Calculated properties

formula & space group & theory & result \\
\hline
monoclinic TaNi$_4$Ga & C2/m & DFT (PBEsol) & density of states within about 0.2 eV of the Fermi level 0.517 states/eV per atom \\
tetragonal Cu$_2$InCoSe$_4$ & I$\bar{4}$2m & HSE06 hybrid DFT & density of states within about 0.2 eV of the Fermi level 0.262 states/eV per atom; spin polarisation near the Fermi level 95.90 %; largest spin moment on one atom 2.526 μB \\